Calculated properties

Crystal, Space group, Theory, Remark, Pugh's ratio B/G, Longitudinal sound velocity [km s⁻¹], Transverse wave speed c_T [km s⁻¹], Mean sound velocity v_m [km s⁻¹], Debye characteristic temperature [K], Minimum phonon thermal conductivity [W/mK], experiment
AlSc₂Y, Immm, r2SCAN, "metallic, and in good metals electrons carry most of the heat", 1.46, 5.75, 3.44, 3.81, 391, 0.84, -
β-lithium metatitanate, C2/c, r2SCAN, -, 1.50, 8.08, 4.81, 5.32, 768, 2.3, -
In₆Pt₅La₇Ge₃, P6̄, r2SCAN, "metallic, and in good metals electrons carry most of the heat", 2.44, 3.73, 1.92, 2.15, 220, 0.50, -
BaAu2ZnSn, I-4m2, r2SCAN, "metallic, and in good metals electrons carry most of the heat", 3.53, 3.06, 1.39, 1.56, 160, 0.38, -
RhCoTeO₆, P3̄1c, r2SCAN+U, -, 2.13, 6.13, 3.29, 3.67, 491, 1.4, -
ZrGa3, I4/mmm, r2SCAN, "metallic, and in good metals electrons carry most of the heat", 1.32, 5.49, 3.37, 3.72, 429, 1.0, -
Mn₂Sc₂Si₂C, C2/m, r2SCAN, "metallic, and in good metals electrons carry most of the heat", 1.62, 7.46, 4.34, 4.81, 593, 1.5, -
IrLa₄AsSe₂, P2/m, r2SCAN+rVV10, "metallic, and in good metals electrons carry most of the heat", 2.37, 3.89, 2.02, 2.26, 220, 0.47, -
PdCoMg₄La₂, Amm2, r2SCAN, "metallic, and in good metals electrons carry most of the heat", 1.97, 4.20, 2.31, 2.58, 268, 0.60, -
Sn₃La₅Br, P6₃/mcm, r2SCAN, "metallic, and in good metals electrons carry most of the heat", 1.68, 3.86, 2.23, 2.47, 232, 0.46, -
molybdenum trioxide, Pc, r2SCAN, -, 1.25, 4.00, 2.49, 2.74, 342, 0.88, "MoO3 (Pnma): Debye temperature = 340 K (calorimetric, specific heat)"
Zn₂CoFe, P4mm, r2SCAN, "metallic, and in good metals electrons carry most of the heat", 2.00, 5.23, 2.87, 3.20, 410, 1.1, -